{"formula": "MgV₂O₅", "sg": "Cmcm, #63", "case": "2p core orbital of vanadium, reference: vanadium, in space group 229", "xc": "r²SCAN", "core-level shift excluding final-state screening [eV]": 1.23}
{"formula": "La₃Ta₂N₆", "sg": "I4/mmm, #139", "case": "3d core orbital of lanthanum, reference: fcc lanthanum, in space group 225", "xc": "r²SCAN", "core-level shift excluding final-state screening [eV]": -0.26}
{"formula": "copper metasilicate (CuSiO₃)", "sg": "Pmma, #51", "case": "2p core orbital of copper, reference: copper, in space group 225", "xc": "r²SCAN", "remark": "Divalent Cu's line probably comes out about 2 eV too low, so even the shift's sign may be wrong", "core-level shift excluding final-state screening [eV]": -0.70}
{"formula": "PbSnTe2", "sg": "P4/mmm", "case": "Sn 3d core level, reference: white tin, in space group 141", "xc": "r²SCAN", "core-level shift excluding final-state screening [eV]": 0.63}